First-principles data

formula & space group & case & functional & remark & surface energy [J/m²] & lab value \\
\hline
LaRu$_3$C(210) slab & Pm$\bar{3}$m, No. 221 & - & r2SCAN+rVV10 & - & 2.1 & - \\
Ge$_2$TeSe(010) slab & Pm, No. 6 & top layer half a plane of GeTe, then GeSe & r2SCAN+rVV10 & - & 0.4 & - \\
Lu2MoO6 & C2/c & (42-1) surface & r²SCAN & - & 0.9 & - \\
BaSi$_7$N$_{10}$(010) slab & Pc, No. 7 & top layer N, then Ba, 2 Si and 2 N & r²SCAN & - & 2.2 & - \\
CoPtGe4 & R-3m & (11-20) surface, 4.1 Å film & HSE06 & doubtful: it includes the strain energy of another functional's geometry & 1.1 & - \\
CuAuO$_2$(10$\bar{1}$0) slab & P6$_3$/mmc, No. 194 & 5.2 Å thick & GGA-PBEsol & - & 0.3 & - \\
Ba2Sn & Pnma & (100) surface, ending in Ba over Ba and 2 Sn & r²SCAN & - & 0.5 & - \\
Rb$_4$Zr$_6$CCl$_{18}$(001) slab & C2/m, No. 12 & top layer Rb$_2$Cl$_6$, then 3 Zr & r2SCAN+rVV10 & - & 0.1 & - \\
CaAl2Si2-type BaCd2As2 & P-3m1 & (10-12) surface & r2SCAN+rVV10 & - & 0.7 & - \\
Cu$_4$Zn$_3$Al$_2$(10$\bar{1}$0) slab & P$\bar{3}$m1, No. 164 & 14.3 Å thick & r2SCAN+rVV10 & doubtful: it includes the strain energy of another functional's geometry & 1.5 & - \\
SrV$_2$O$_6$(011) slab & Pnma, No. 62 & - & r2SCAN+U & - & 0.6 & - \\
BaSrCu$_2$Si$_2$(11$\bar{2}$0) slab & P$\bar{3}$m1, No. 164 & 6.1 Å thick & HSE06 & doubtful: it includes the strain energy of another functional's geometry & 0.8 & - \\
Rh$_4$PtAl$_5$(110) slab & P4/mmm, No. 123 & 8.3 Å thick & r²SCAN & - & 1.9 & - \\
Ba$_3$MgSi$_2$O$_8$(10$\bar{1}$0) slab & P$\bar{3}$, No. 147 & - & r²SCAN & - & 0.9 & - \\
Mn$_5$Co$_2$Al(001) slab & P4/mmm, No. 123 & - & r²SCAN & - & 1.7 & - \\
Fe3Ir8 & C2/m & (100) surface, 8.1 Å film & r²SCAN & doubtful: it includes the strain energy of another functional's geometry & 3.1 & - \\
Cd3Te2S & P3m1 & (10-10) surface & r2SCAN+rVV10 & - & 0.5 & - \\
Mg$_2$Ge$_2$SbP$_3$(40$\bar{1}$) slab & C2, No. 5 & - & r²SCAN & - & 0.7 & - \\
Mg$_2$Rh(010) slab & Cmcm, No. 63 & 13.6 Å thick & vdW-DF3-opt1 & doubtful: it includes the strain energy of another functional's geometry & 1.3 & - \\
LuAlO3 & Pnma & (001) surface, ending in O over 2 O and Lu & r²SCAN & - & 1.9 & - \\
GaP(331) slab & - & - & r²SCAN & may be polar & 1.2 & GaP (zinc-blende, F-43m): surface energy = 1.9 J/m² ((110) face) \\
Cd$_2$ZnSe$_3$(132) slab & Imm2, No. 44 & - & r2SCAN+rVV10 & - & 0.5 & - \\
IrGe(110) slab & Pnma, No. 62 & 7.5 Å thick & HSE06 & doubtful: it includes the strain energy of another functional's geometry & 2.0 & - \\
K$_2$Sr$_3$Si$_8$(110) slab & P$\bar{4}$3m, No. 215 & - & r²SCAN & may be polar & 0.5 & - \\
Mg$_3$Ni$_3$MnO$_8$(01$\bar{1}$2) slab & R$\bar{3}$m, No. 166 & - & r2SCAN+U & - & 1.2 & - \\
CdSn$_2$O$_5$(001) slab & Cmcm, No. 63 & - & r²SCAN & - & 1.0 & - \\
Mg$_5$Rh$_6$Bi(010) slab & Cmmm, No. 65 & 19.8 Å thick & HSE06 & doubtful: it includes the strain energy of another functional's geometry & 1.8 & - \\
NiFeV$_4$O$_{12}$(010) slab & C2, No. 5 & - & r²SCAN & - & 0.6 & - \\
CaNiPt(011) slab & Imma, No. 74 & top layer half a plane of Pt, then Ca & r²SCAN & - & 1.4 & - \\
CrNb$_5$O$_6$(201) slab & P4/mmm, No. 123 & - & r²SCAN & - & 1.8 & - \\
Rb$_2$PuO$_2$Cl$_4$(110) slab & C2/m, No. 12 & top layer Cl, then Rb & r2SCAN+rVV10 & - & 0.2 & - \\
Ge$_4$Te$_3$S(10$\bar{1}$1) slab & R3m, No. 160 & - & r2SCAN+rVV10 & - & 0.3 & - \\